First-principles data

C14H10CuO4 [#14]
functional: HSE06
calculated lowest direct bandgap: 3.06 eV

KMgFe(PO4)2 [#14]
functional: r2SCAN+U
n(O 2p) per atom summed over filled states: 5.1
occupied O 2p band centre relative to the VBM: -2.79 eV

Ni2P3O10 [#11]
functional: r2SCAN+U shifted to the HSE06 gap
refractive index along the b axis at 589 nm: 0.94
n (λ = 589 nm, E at 26° to a): 1.36
principal refractive index at 589 nm (axis inclined 18° to c): 1.70

V7Si [#139]
functional: r²SCAN
average Bader volume per V atom: 12.4 Å3
average Bader volume per Si atom: 18.2 Å3

C18H13N3 [#2]
functional: HSE06
calculated E_gap: 2.80 eV

defect chalcopyrite mercury thiogallate
functional: r²SCAN
formation enthalpy: -0.68 eV atom⁻¹

cubic niobium-tin, uniaxial strain ∥ [001]: +0.8%
functional: r2SCAN+D3(BJ)-ATM
average DOS within approximately ±0.2 eV of the Fermi level: 1.308 states/eV per atom
energy relative to the unstrained structure: -0.249 meV atom⁻¹
stress along the uniaxial loading direction (positive for tension): 0.316 GPa

CoPtGe [#11]
functional: r²SCAN
magnetic transition temperature (MFA): 825 K
Weiss temperature θ_W: 825 K
magnon band width: 711 meV

Nb2FePd [#123]
functional: r²SCAN
abs. cross section per particle volume (small sphere in water, 400–700 nm): 12 μm²/μm³
abs. cross section per particle volume (small sphere in water, 700–1350 nm): 3.5 μm²/μm³

DyYCu2O2Se2 [P4mm]
functional: r²SCAN
first-neighbor distance r(Dy–O): 2.23 Å
first-neighbor distance r(Y–O): 2.23 Å
first-neighbor distance r(Cu–Se): 2.50 Å

BaPdLi2 [#166], with the lattice vectors of BaPdAg2
functional: PET-MAD-S 1.6 (machine-learned potential)
lowest zone-center optical phonon frequency (negative if imaginary): 12.26 1/cm

Ta3O8 [#51]
functional: r²SCAN
elastic modulus c44: 51.1 GPa
elastic modulus c55: 76.7 GPa
elastic modulus c66: 48.2 GPa

HfC on AlGaN2(000-1)
functional: r2SCAN with HSE06 band edges
remark: this method failed its lab check
n-type barrier height: 1.81 eV
p-type barrier height: 2.38 eV

GdPb3 [#221]
functional: r²SCAN
abs. cross section per particle volume (small sphere in water, 400–700 nm): 13 μm²/μm³
abs. cross section per particle volume (small sphere in water, 700–1350 nm): 2.9 μm²/μm³

Ca2Ni4GaGe3 [#115]
functional: r²SCAN
mean net atomic charge of Ca from Bader analysis: 1.40 e
mean net atomic charge of Ni from Bader analysis: -0.45 e
mean net atomic charge of Ga from Bader analysis: 0.09 e
mean net atomic charge of Ge from Bader analysis: -0.36 e

RuO2 [I4/m]
functional: r2SCAN+rVV10
modulus of rigidity (G): 34 GPa
elastic modulus: 93 GPa

Y2MnV3Al4C2 [Fmmm]
functional: r²SCAN
remark: not the ground state
formation enthalpy: -0.41 eV atom⁻¹

CuZnS2 [#160]
functional: r²SCAN
modulus of rigidity (G): 28.8 GPa
elastic modulus: 77.4 GPa
Poisson ratio: 0.35
theoretical density: 4.36 g/cc
bulk modulus: 83.3 GPa
universal anisotropy index (5G_V/G_R + K_V/K_R − 6): 1.1

Ti2ReOs [Fm-3m]
functional: r²SCAN
Im ε_inter at ħω = 3 eV: 25
Im ε_inter at ħω = 5 eV: 15

CaV2O5 [#59], temp. 300 K
functional: r2SCAN+U
cutoff frequency for 50% of the phonon heat transport: 97 1/cm
cutoff frequency for 90% of the phonon heat transport: 398 1/cm

RbPaCl6 [#166]
functional: r2SCAN+rVV10
electric field gradient V_zz at Rb: 0.69 ×10²¹ V/m²
asymmetry parameter of the electric field gradient at Rb: 0.01
Rb NQCC (absolute value): 2.24 MHz
highest nuclear quadrupole resonance frequency of rubidium: 1.12 MHz
electric field gradient V_zz at Pa: -2.56 ×10²¹ V/m²
asymmetry parameter of the electric field gradient at Pa: 0.00

Ba2LaNbO6 [#12], free holes
functional: r2SCAN+SOC
thermopower at 600 K for a doping level of 1e+18 cm⁻³: 828 μV K⁻¹
thermopower at 600 K for a doping level of 1e+19 cm⁻³: 630 μV K⁻¹
thermopower at 600 K for a doping level of 1e+20 cm⁻³: 432 μV K⁻¹
thermopower at 600 K for a doping level of 1e+21 cm⁻³: 236 μV K⁻¹

LaYSc4 [Cmcm]
functional: r²SCAN
n(Sc 3d) per atom summed over filled states: 1.7
Sc 3d-band center vs. E_F (occupied states): -0.80 eV

Cd2Hg3Se2TeS2 [Pm], at 1.5 GPa
functional: r²SCAN
a-axis lattice constant: 7.469 Å
b: 4.306 Å
c: 17.74 Å
theoretical density: 6.911 g/cc
average nearest-neighbour interatomic distance: 2.590 Å
shortest Te–neighbor distance in the first coordination shell: 2.770 Å

SmBi2O4Cl [#123]
functional: r²SCAN
maximum phonon frequency: 575 1/cm
⟨ω_ph⟩: 255 1/cm
θ_D (from mean phonon frequency): 488 K
largest frequency gap in the phonon band structure: 0 1/cm
zero-point energy correction: 47.3 meV atom⁻¹
isochoric specific heat capacity (298 K): 0.256 J/(g K)

Hf5VC6 [#12]
functional: PET-OMAD-S (machine-learned potential)
remark: without LO-TO splitting
top zone-centre optical mode: 708 1/cm

RhO2 [P42/mnm]
functional: r²SCAN
Im ε_inter at ħω = 3 eV: 8.9
Im ε_inter at ħω = 5 eV: 9.4

strontium lutetium oxide (SrLu2O4) [#227]
functional: r²SCAN
electron Fröhlich coupling constant: 1.92
electron polaron binding energy: 125 meV
effective mass of the electron polaron: 0.59 m0
hole–LO-phonon Fröhlich coupling α_h: 4.38
polaron binding energy for holes: 297 meV
effective mass of the hole polaron: 6.3 m0

As7Ge7Sb23Te63 glass
functional: r2SCAN+rVV10
remark: a learned potential made the glass; this method failed its lab check; its conductivities tend to be low
Allen-Feldman thermal conductivity at 300 K: 0.150 W/mK
coefficient of thermal diffusivity at 300 K: 0.127 mm²/s

AgCoF3 [#167]
functional: r2SCAN+U
antiferromagnetic ordering temperature: 92 K
magnetic transition temperature (MFA): 127 K
Weiss temperature θ_W: -133 K
magnon band width: 22 meV
spin-wave velocity v_sw (maximum): 7.8 km s⁻¹

AgCuIn2Te2Se2 [#5]
functional: r2SCAN+rVV10
incompressibility: 53 GPa

BaMg2(PO4)2 [#148]
functional: r²SCAN
formation enthalpy: -2.97 eV atom⁻¹